First-principles data

Task: estimate the r²SCAN+U+rVV10 result for the cesium chromium chloride Cs3Cr2Cl9 (P63/mmc) (at 300 K).
Answer: lattice thermal conductivity 0.73 W m-1 K-1, phonon thermal conductivity of the isotopically pure crystal 0.74 W m-1 K-1, κ_ph with boundary scattering for 100 nm grains 0.60 W m-1 K-1, thermal diffusivity α (lattice only) 0.53 mm²/s, ρc_v 1.38 MJ/(m³ K) and heat-capacity-weighted anharmonic phonon linewidth as a percentage of frequency 4.2

Task: estimate the r²SCAN result for ordered LiTe0.5S1.5 (P21/c).
Answer: DOS effective mass m_d* of the conduction band 0.92 m₀, N_c at room temperature 2.2e+19 per cm³, CB1–CB2 separation 0.04 eV, effective hole mass 0.56 m₀, hole DOS mass m_dh 0.83 m₀ and effective density of states in the valence band at room temperature 1.9e+19 per cm³

Task: estimate the SevenNet-l3i5 (machine-learned potential) result for Rh3PdGa2 (P2/m).
Answer: softest optical mode frequency at q = 0 (negative if unstable) 52.43 cm^-1

Task: estimate the SevenNet-l3i5 (machine-learned potential) result for CuHfAs2 (R-3m) (remark: doubtful: it relaxed to a cell whose proportions differ from the given one's by over 8%).
Answer: softest optical mode frequency at q = 0 (negative if unstable) 83.63 cm^-1

Task: estimate the r²SCAN result for ZrNi2ZnAl4 (I4/mmm).
Answer: Bader partial charge averaged over Zr sites 1.07 e, Bader partial charge averaged over Ni sites -2.32 e, Bader partial charge averaged over Zn sites -0.71 e and Bader partial charge averaged over Al sites 1.07 e

Task: estimate the SCAN+rVV10 result for ScTe (P63/mmc) (+1.5% biaxial strain in the (10-10) plane).
Answer: DOS within ~0.2 eV of E_F 0.575 states/eV per atom, strain energy 2.826 meV atom⁻¹ and average in-plane stress (σ_xx + σ_yy)/2 (tensile > 0) 1.496 GPa

Task: estimate the r²SCAN+SOC result for electrons in Li4(OH)3Cl (P21/m).
Answer: highest power factor normalised by the relaxation time at room temperature 3.3 ×10¹⁰ W/(m K² s), highest power factor normalised by the relaxation time at 600 K 9.0 ×10¹⁰ W/(m K² s) and highest power factor normalised by the relaxation time at 900 K 16 ×10¹⁰ W/(m K² s)

Q: What does r²SCAN+rVV10 give for the rubidium copper chloride Rb2CuCl4 (Cmce) (at 300 K)?
A: The median MFP of heat-carrying phonons is 12 nm, the thermal-conductivity-weighted median phonon group velocity is 1.9 km/s and the median τ_ph (heat carriers) is 6.3 ps.